Computed values

Q: What does HSE06 under pressure (with r2SCAN+rVV10's cells and pressures) give for tetragonal rubidium sodium lithium telluride (Rb2NaLiTe2) (P4/nmm, no. 129)?
A: The volume deformation potential aV of the smallest direct HSE06 gap is -3.09 eV.

Task: estimate the HSE06 under pressure (with r2SCAN's cells and pressures) result for monoclinic Ba3As2S8 (C2, no. 5).
Answer: volume deformation potential aV of the smallest direct HSE06 gap 3.12 eV